First-principles data

Crystal  Space group  Functional  Result
yttrium bismuth oxide (Y2Bi2O7)  Fd-3m  r²SCAN  wavelength (dip in reflectance) 440 nm; reflectance (dip in reflectance) 16 %
AgAu2Al2 intermetallic  P-1  r²SCAN  plasma frequency 5.48 eV; rms Fermi velocity 9.45 ×10⁵ m/s; resistivity times mean free path 16.7 ×10⁻¹⁶ Ω m²; lowest plasma frequency 4.85 eV; highest plasma frequency 6.34 eV; resistivity times mean free path along best axis 12.8 ×10⁻¹⁶ Ω m²
LaZn2Ga2 intermetallic  I4/mmm  r²SCAN  bulk modulus 80 GPa
lanthanum nickel plutonium oxide (LaNiPuO6)  P-31c  r2SCAN+U shifted to the HSE06 gap  refractive index at long wavelengths 2.28; electronic permittivity 5.18; refractive index at 589 nm 2.44; birefringence at long wavelengths 0.092; birefringence at 589 nm 0.135; onset of direct absorption at 1 per μm 2.78 eV